Computed values

## Sc5ZrRu6 in Immm
r2SCAN results
volume of the unit cell (24 atoms): 394.4 Å³

## Rb2NaRhI5Br in Cm
PBEsol results
conventional cell volume: 781.8 Å³
number of atoms in the cell: 20

## SiSnGe2O8 in Imm2
r2SCAN results
conventional cell volume: 230.5 Å³
number of formula units Z: 2

## Pd8SiGe3 in I4mm
PET-OMat-S (machine-learned potential) results
unit cell volume (24 atoms): 375.4 Å³